crystal	symmetry	method	remark	result
Ta5VPt2	#115	PBEsol	-	magnetic moment per formula unit 0.62 μB
Mn4Rh5Sb	#12	r2SCAN+rVV10	-	total magnetic moment 18.13 μB/formula unit
Ti2NbCo3	Amm2	PBEsol	another spin order may be lower	net magnetic moment 2.74 μB per formula unit
Rh2Te	#225	r²SCAN	-	net magnetic moment 0.00 μB per formula unit
MnPd3Au2	#65	r²SCAN	-	total magnetic moment per formula unit 4.87 μB
BiAuO2	#15	r²SCAN	-	magnetic moment per formula unit 0.00 μB
Lu7Nb8CrC16	#2	r²SCAN	the magnetic order is undecided	total moment μ_tot 0.00 μB per formula unit
K2TlInO4	#166	r²SCAN	-	magnetic moment 0.00 μB/formula unit
ZnTi3O7	#9	HSE06	-	total spin moment 0.00 μB per formula unit
Mo11RuSi24	P1	r²SCAN	-	total magnetic moment 0.00 μB per formula unit
ZnIn2SnO6	#146	HSE06	-	magnetic moment 0.00 μB per formula unit
Co8Ga	#139	r²SCAN	-	total spin moment 13.98 μB per formula unit
A15 Cr3Ga	Pm-3n	LDA	-	magnetic moment per formula unit 0.00 μB
Cu2MgGeO4	#10	PBEsol	-	magnetic moment per formula unit 0.00 μB
KB2O3F	#143	r²SCAN	-	total spin moment 0.00 μB per formula unit
InHSe2	Cmc21	vdW-DF-cx	-	total magnetic moment per formula unit 0.00 Bohr magnetons
CaTiAs2	#166	r²SCAN	-	magnetic moment 0.00 μB per formula unit
ZrCrCN	#156	HSE03	another spin order may be lower	total moment μ_tot 2.63 μB per formula unit
FeNiB	#8	PBE	another spin order may be lower	total moment μ_tot 2.20 μB per formula unit
NiZrTeO6	P-31c	r2SCAN+U	-	total magnetic moment 0.00 μB/formula unit
Na2PdCl4	P4/mmm	r2SCAN+rVV10	-	magnetic moment 0.00 μB per formula unit
VAgAu4	#47	r²SCAN	-	net moment per formula unit 0.00 μB
Mg2GaPN4	I-4	HSE06	-	total spin moment 0.00 μB/formula unit
Lu2MgNiCd	#38	r²SCAN	-	net moment per formula unit 0.00 μB
YSc	#164	r²SCAN	-	total spin moment 1.3 μB/formula unit
Pb2WO5	#12	r2SCAN+rVV10	-	total magnetic moment 0.00 μB/formula unit
Cd2Al2Te5	C2	r2SCAN+rVV10	-	magnetic moment 0.00 μB per formula unit
Ag2WS4	#121	HSE06+D3	-	total spin moment 0.00 μB per formula unit
Ir3Co5	#35	PBE	another spin order may be lower	net moment per formula unit 7.18 μB
CuNiMnO4	#74	r2SCAN+U	the magnetic order is undecided	magnetic moment 0.00 μB/formula unit
Th4SiBi3	P2/c	r2SCAN+rVV10	-	magnetic moment 0.00 μB per formula unit
Ca2YFe4SbO12	#2	r2SCAN+U	-	total spin moment 10.0 μB per formula unit